Computed values

We ran vdW-DF3-opt1 on Ru2Al3Ga (space group C2) and found that its cell volume is 166.8 Å³ and its number of formula units Z is 2.

When Zn2OS (space group I-42d) is calculated with MACE-MPA-0 (machine-learned potential), the cell volume V is 252.5 Å³ and the number of formula units Z is 4.